First-principles data

When HfZr2NiCu2Al3 (space group Amm2) is calculated with DFT (r2SCAN), the permittivity at 633 nm (ε1) is 0.85 and the permittivity at 633 nm (ε2) is 22.
When Y<sub>8</sub>AsP<sub>3</sub>Se<sub>4</sub> (space group R-3m, #166) is calculated with DFT (r2SCAN), the permittivity at 633 nm (ε1) is 2.1 and the permittivity at 633 nm (ε2) is 1.6.
We ran DFT (r2SCAN) on Sc4CuC2Sb (space group P-6m2) and found that its permittivity at 633 nm (ε1) is 4.8 and its permittivity at 633 nm (ε2) is 15.
We ran DFT (r2SCAN) on AgAuIn (space group I4mm, #107) and found that its permittivity at 633 nm (ε1) is -17 and its permittivity at 633 nm (ε2) is 10.